Q: What does r²SCAN give for tetragonal SmPS4 (space group I4_1/acd) (at 300 K)?
A: The frequency below which heat is carried (50%) is 31 cm-1 and the frequency below which heat is carried (90%) is 60 cm-1.

Task: estimate the r2SCAN+U result for monoclinic CsCr(PO4)2 (space group C2/m).
Answer: nearest neighbours (P–O) 1.49 Å, nearest neighbours (Cr–O) 1.85 Å and nearest neighbours (Cs–O) 3.09 Å

Task: estimate the r²SCAN result for cubic Ni3Sb2S2 (space group I2_13).
Answer: volume 17.2 Å³/atom

Q: What does r²SCAN give for hexagonal Ti2SiN (space group P6_3/mmc)?
A: The mean interband ε2 from 800 to 2500 nm is 33.